Computed values

[r2SCAN] Ba4Sr4Cu7CoO24 in Cm, no. 8: Co–O nearest-neighbor distance = 1.75 Å, Cu–O nearest-neighbor distance = 1.83 Å, Sr–O nearest-neighbor distance = 2.65 Å, Ba–O nearest-neighbor distance = 2.72 Å